Calculated properties

Ni2CuO4 in C2/m by r2SCAN meta-GGA -> magnetic moment per formula unit 1.00 μB
MgNiF5 in C2/c by r2SCAN meta-GGA (remark: the magnetic order is undecided) -> total magnetic moment 1.00 μB per formula unit
Lu2Ge2O7 in Pnma by r2SCAN meta-GGA -> total spin moment per formula unit 0.00 μB
PdNa2F in R-3m by r2SCAN meta-GGA -> magnetic moment 0.00 μB/formula unit
Ba3CuTi2O8 in C2/m by r2SCAN meta-GGA -> net moment per formula unit 1.00 μB
TlCsTe5 in Cmcm by r2SCAN+rVV10 -> magnetic moment 0.00 μB/formula unit
VPbO3 in Pnma by r2SCAN+U -> magnetic moment per formula unit 1.0 μB
Sb2(SO3)2(SO4) in C2/c by HSE06 hybrid DFT -> net magnetisation 0.00 μB per formula unit
YB12 in Fm-3m by r2SCAN meta-GGA -> magnetic moment per formula unit 0.00 μB
MnNi3O4 in I4/mmm by r2SCAN+U -> net magnetisation per formula unit 0.00 μB
V3Sc2Si4 in P2_1/c by r2SCAN meta-GGA -> total magnetic moment 0.00 μB per formula unit
MoHfC2 in R3m by r2SCAN meta-GGA -> total spin moment per formula unit 0.00 μB
Zr6CN2 in P-31m by r2SCAN meta-GGA (remark: the magnetic order is undecided) -> net moment 2.08 μB/formula unit
TiSrO2 in C2/m by r2SCAN+U -> magnetic moment 0.1 μB/formula unit
FePd2Au in P4/mmm by OFR2 -> magnetic moment per formula unit 3.69 μB
GdFe4Zn2Al6 in Immm by r2SCAN meta-GGA -> net moment per formula unit 1.09 μB
BaMnP2 in Imm2 by r2SCAN meta-GGA -> total magnetic moment 0.00 μB/formula unit
RhYTe in Pnma by DFT (PBE) -> magnetic moment 0.00 μB/formula unit
sylvite (KCl) by r2SCAN+rVV10 -> magnetic moment 0.00 μB/formula unit
In2CaO4 in Fd-3m by r2SCAN+rVV10 -> total spin moment 0.00 μB/formula unit
hexagonal NiS by optB86b-vdW -> net magnetic moment 0.00 μB/formula unit
InCa2S2Br3 in C2/m by r2SCAN meta-GGA -> magnetic moment per formula unit 0.00 μB
MnS2 in R-3m by r2SCAN+rVV10 (remark: the magnetic order is undecided) -> net moment 3.0 μB/formula unit
YLuO2Te in P4/nmm by r2SCAN meta-GGA -> net magnetisation per formula unit 0.00 μB